Simulation summary

KTbO2 in R-3m
functional: DFT (r2SCAN)
remark: 4f levels left out
calculated smallest direct gap: 4.67 eV

HfZrCN in P3m1
functional: DFT (r2SCAN)
min. optical phonon freq. at Γ (imag. as negative): 159.5 cm⁻¹

Li3Al2(PO4)3 in P1
functional: DFT (r2SCAN)
calculated density: 2.44 g/cm3
signed distance to the hull of all other phases (positive above): 64 meV atom⁻¹
crystal binding energy relative to isolated atoms: 5.50 eV per atom

ReB3 (rhenium triboride) in P-6m2
functional: DFT (r2SCAN)
average volume per atom: 8.4 Å³ per atom

RaTiO3 in C222_1
functional: DFT (r2SCAN)
average volume per atom: 14.4 Å³ per atom

Y3Sc6Tl2PbC3 in P4/mmm
functional: anisotropic Eliashberg theory in r2SCAN
r2SCAN superconducting critical temperature from the anisotropic Eliashberg equations: 0.0 K

ZnInAlS3 in R3m
functional: DFT (r2SCAN)
average volume per atom: 20.3 Å³ per atom

Sc3AlBr3 in Pm-3m, element: Sc
functional: PBEsol, harmonic
lowest non-acoustic phonon frequency at Γ using the PBEsol functional (negative values denote imaginary modes): 68 cm⁻¹
PBEsol wavenumber of the highest mode at q = 0 with no LO-TO correction: 339 cm⁻¹
PBEsol-calculated frequency of the lowest-lying cell-doubling phonon (negative for an unstable mode): 42 cm⁻¹
GGA-PBEsol frequency of the leading phonon instability (negative, 0 if absent): 0 cm⁻¹
highest phonon frequency calculated with PBEsol: 347 cm⁻¹
⟨ω_ph⟩ from PBEsol: 165 cm⁻¹